Calculated properties

At the WC level, V3IrN in Pm-3m shows a DOS within ~0.2 eV of EF of 0.787 states/eV per atom. According to HSE06, hexagonal Zr₂Hf₃Sc in No. 189 has a DOS within ~0.2 eV of EF of 0.483 states/eV per atom. At the PBEsol level, monoclinic Ag₂CuN in No. 12 shows a DOS within ~0.2 eV of EF of 0.434 states/eV per atom. According to HSE06, monoclinic Al₂NiCo in No. 11 (using the CoNiSi₂ cell parameters) has a DOS within ~0.2 eV of EF of 0.446 states/eV per atom. At the PBEsol level, Hf2ZrTi3Ge2Si in Amm2 shows a DOS within ~0.2 eV of EF of 0.531 states/eV per atom. According to PBEsol, orthorhombic AgW₂ in No. 69 has a DOS within ~0.2 eV of EF of 0.695 states/eV per atom and a Fermi-surface average of vF of 5.171 10⁵ m/s. At the LDA level, orthorhombic Ni₃IrGe₂Si₂ in No. 38 shows a DOS within ~0.2 eV of EF of 0.192 states/eV per atom. At the r²SCAN level, tetragonal Fe₃MnS₄ in No. 111 shows a DOS within ~0.2 eV of EF of 0.600 states/eV per atom, a spin polarisation near the Fermi level of 12.90 % and a highest spin magnetic moment among all atomic sites of 3.531 μ_B. At the MS1 level, a (010)-oriented surface of monoclinic InPdBa in No. 12 (9.5 Å slab) shows a DOS within ~0.2 eV of EF of 0.674 states/eV per atom. According to AM05, a (101)-oriented surface of tetragonal RuW₄V₅ in No. 123 (8.9 Å slab) has a DOS within ~0.2 eV of EF of 0.998 states/eV per atom. According to WC, tetragonal ordered Hf₀.₅Zr₀.₅Hg in No. 99 has a DOS within ~0.2 eV of EF of 0.908 states/eV per atom and a Fermi-surface average of vF of 3.618 10⁵ m/s. According to PBEsol+U, infinite-layer NiGdO₂ (under an applied pressure of 12 GPa) has a DOS within ~0.2 eV of EF of 0.304 states/eV per atom, a Fermi-surface average of vF of 5.139 10⁵ m/s, a spin polarisation near the Fermi level of 14.56 % and a highest spin magnetic moment among all atomic sites of 6.875 μ_B. At the HSE06 level, orthorhombic ZnTaHf in No. 69 shows a DOS within ~0.2 eV of EF of 0.645 states/eV per atom. According to r²SCAN, LaInSi in Pmmm has a DOS within ~0.2 eV of EF of 0.350 states/eV per atom, a directionally averaged bare plasma frequency of 2.937 eV and a (ρλ)_avg over directions of 32.98 10⁻¹⁶ Ω m². According to PBEsol, NbPt in P4/nmm has a DOS within ~0.2 eV of EF of 0.634 states/eV per atom, a Fermi-surface average of vF of 4.524 10⁵ m/s, a polycrystalline shear modulus in the Voigt-Reuss-Hill approximation of 69.06 GPa, a Young's modulus (Voigt–Reuss–Hill average) of 188.7 GPa, a stiffness matrix element C11 of 283.6 GPa and a stiffness matrix element C12 of 254.9 GPa. According to optB88-vdW, trigonal In₃Pd₂ in No. 164 (ε_[0001] = -1.2%, uniaxial) has a DOS within ~0.2 eV of EF of 0.328 states/eV per atom, a strain energy of 1.003 meV per atom and an applied uniaxial stress (σ > 0 for tension) of -1.290 GPa. At the SCAN+rVV10 level, Si4Ge3Sn in Cm shows a DOS within ~0.2 eV of EF of 0.022 states/eV per atom. At the AM05 level, tetragonal PtAlMn₂ in No. 123 (remark: not the ground state) shows a DOS within ~0.2 eV of EF of 0.862 states/eV per atom, a Fermi-surface average of vF of 3.271 10⁵ m/s, a spin polarisation near the Fermi level of -0.37 % and a highest spin magnetic moment among all atomic sites of 2.438 μ_B. At the LDA level, Hf3S4Te2 in P-3m1 shows a DOS within ~0.2 eV of EF of 0.253 states/eV per atom. At the PBEsol level, tetragonal NiRu₄Hf₅ in No. 123 shows a DOS within ~0.2 eV of EF of 0.604 states/eV per atom. According to vdW-DF-cx, tetragonal Ga₂NiCo₂IrFe₂ in No. 115 has a DOS within ~0.2 eV of EF of 0.581 states/eV per atom, a spin polarisation near the Fermi level of -40.06 % and a highest spin magnetic moment among all atomic sites of 2.798 μ_B. According to HSE06, orthorhombic Ti₂TaHfN₄ in No. 25 has a DOS within ~0.2 eV of EF of 0.340 states/eV per atom. At the r²SCAN level, a (112̄0)-oriented surface of trigonal cobalt aluminide (CoAl) in No. 156 (6.7 Å slab) shows a DOS within ~0.2 eV of EF of 0.557 states/eV per atom, a spin polarisation near the Fermi level of -19.62 % and a highest spin magnetic moment among all atomic sites of 1.851 μ_B. According to rev-vdW-DF2, tetragonal PtRh₃ in No. 139 has a DOS within ~0.2 eV of EF of 1.544 states/eV per atom and a Fermi-surface average of vF of 4.114 10⁵ m/s.